Simulation summary

Calculations on BeCdHg2Zn4Se4Te4 (space group Fmm2) with PET-OMat-S+D3(BJ) (machine-learned potential) yield a cell volume of 1710 Å³, a number of atoms in the cell of 64 and a volume per atom of 26.72 Å³.
With DFT-PBE, we obtain for ordered HgSe0.5Te0.5 (space group R3m) a unit cell volume (hexagonal axes) of 404.6 Å³ and a number of atoms in the cell of 12.
Calculations on Cs2AgScCl6 (space group Fm-3m) with DFT-r2SCAN yield a unit cell volume (Z = 4) of 1146 Å³.
Calculations on Ag5Te2Se (space group C2/c) with DFT-r2SCAN yield a cell volume of 838.4 Å³, a number of formula units Z of 4 and a volume per atom of 26.20 Å³.
With DFT-PBEsol, we obtain for MgSn3 (space group P4/mmm) a volume of the conventional unit cell of 99.88 Å³, a number of formula units Z of 1 and a volume per atom of 24.97 Å³.
With PET-OMAD-S (machine-learned potential), we obtain for SnGeSi4 (space group C2221) a cell volume (Z = 4) of 539.6 Å³ and a volume per atom of 22.48 Å³.
Calculations on LaPdNH2 (space group P4/mmm) with DFT-r2SCAN yield a cell volume V of 58.20 Å³, a number of formula units Z of 1 and a volume per atom of 11.64 Å³.
With PET-MAD-S 1.6 (machine-learned potential), we obtain for Nb2Ge (space group I4/mcm) a unit cell volume of 204.6 Å³ and a number of atoms in the cell of 12.
With DFT-PBEsol, we obtain for K2Zn6O7 (space group P42/mnm) a cell volume V (30 atoms) of 389.4 Å³.
With DFT-r2SCAN, we obtain for Cu4MgGa2Al2O4(AsO4)4 (space group P1) a volume of the unit cell of 446.2 Å³ and a number of formula units Z of 1.
With DFT-r2SCAN, we obtain for AgAl3Bi2Se2 (space group P-4m2) a unit cell volume of 226.2 Å³ and a number of formula units Z of 1.
Calculations on BaGaSnH (space group P3m1) with DFT-r2SCAN yield a volume of the unit cell of 97.08 Å³ and a number of atoms in the cell of 4.